{"compound": "Mg2In2Te5", "space_group": "P-3m1", "method": "r2SCAN+rVV10", "In quadrupolar coupling constant C_Q (absolute value) [MHz]": 167, "highest pure quadrupole resonance frequency of indium [MHz]": 27.9}
{"compound": "BaPdCu2Ga4", "space_group": "R-3m", "method": "r2SCAN", "Cu quadrupolar coupling constant C_Q (absolute value) [MHz]": 1.21, "highest pure quadrupole resonance frequency of copper [MHz]": 0.605}
{"compound": "C14H6BiClN2O4", "space_group": "P-1", "method": "r2SCAN+rVV10", "Cl quadrupolar coupling constant C_Q (absolute value) [MHz]": 31.3, "highest pure quadrupole resonance frequency of chlorine [MHz]": 15.6}
{"compound": "CaTiVO5", "space_group": "C2/c", "method": "r2SCAN+U", "Ti quadrupolar coupling constant C_Q (absolute value) [MHz]": 43.3, "highest pure quadrupole resonance frequency of titanium [MHz]": 9.26, "electric field gradient V_zz at V [×10²¹ V/m²]": -4.25, "asymmetry parameter η of the V EFG tensor": 0.62, "V quadrupolar coupling constant C_Q (absolute value) [MHz]": 5.34, "highest pure quadrupole resonance frequency of vanadium [MHz]": 1.10}
{"compound": "BaMgZn", "space_group": "P21/c", "method": "r2SCAN", "Mg quadrupolar coupling constant C_Q (absolute value) [MHz]": 6.43, "highest pure quadrupole resonance frequency of magnesium [MHz]": 1.73, "electric field gradient V_zz at Zn [×10²¹ V/m²]": 2.03, "asymmetry parameter η of the Zn EFG tensor": 0.75, "Zn quadrupolar coupling constant C_Q (absolute value) [MHz]": 5.98, "highest pure quadrupole resonance frequency of zinc [MHz]": 1.65}
{"compound": "Ba4MnRuO8", "space_group": "Cmmm", "method": "r2SCAN+U", "Ru quadrupolar coupling constant C_Q (absolute value) [MHz]": 12.3, "highest pure quadrupole resonance frequency of ruthenium [MHz]": 3.70}
{"compound": "La2Rh4GeP3", "space_group": "P-4m2", "method": "r2SCAN", "Ge quadrupolar coupling constant C_Q (absolute value) [MHz]": 50.9, "highest pure quadrupole resonance frequency of germanium [MHz]": 8.48}
{"compound": "K5AuO2I2", "space_group": "Pbam", "method": "r2SCAN+rVV10", "I quadrupolar coupling constant C_Q (absolute value) [MHz]": 42.9, "highest pure quadrupole resonance frequency of iodine [MHz]": 12.8}
{"compound": "C16H8F4I2N2O2", "space_group": "P-1", "method": "r2SCAN+rVV10", "N quadrupolar coupling constant C_Q (absolute value) [MHz]": 1.81, "highest pure quadrupole resonance frequency of nitrogen [MHz]": 1.39, "electric field gradient V_zz at I [×10²¹ V/m²]": 131, "asymmetry parameter η of the I EFG tensor": 0.08, "I quadrupolar coupling constant C_Q (absolute value) [MHz]": 2177, "highest pure quadrupole resonance frequency of iodine [MHz]": 652}
{"compound": "Ca2Co2CP2", "space_group": "C2/m", "method": "r2SCAN", "Co quadrupolar coupling constant C_Q (absolute value) [MHz]": 32.5, "highest pure quadrupole resonance frequency of cobalt [MHz]": 6.97, "electric field gradient V_zz at C [×10²¹ V/m²]": -3.35, "asymmetry parameter η of the C EFG tensor": 0.02, "electric field gradient V_zz at P [×10²¹ V/m²]": 3.05, "asymmetry parameter η of the P EFG tensor": 0.64}
{"compound": "Pd14ZnAs", "space_group": "Amm2", "method": "r2SCAN", "As quadrupolar coupling constant C_Q (absolute value) [MHz]": 42.2, "highest pure quadrupole resonance frequency of arsenic [MHz]": 21.1}
{"compound": "Zn4Ga4Al", "space_group": "I4/mmm", "method": "r2SCAN", "Ga quadrupolar coupling constant C_Q (absolute value) [MHz]": 5.71, "highest pure quadrupole resonance frequency of gallium [MHz]": 3.16, "electric field gradient V_zz at Al [×10²¹ V/m²]": -0.17, "asymmetry parameter η of the Al EFG tensor": 0.00, "Al quadrupolar coupling constant C_Q (absolute value) [MHz]": 0.587, "highest pure quadrupole resonance frequency of aluminum [MHz]": 0.176}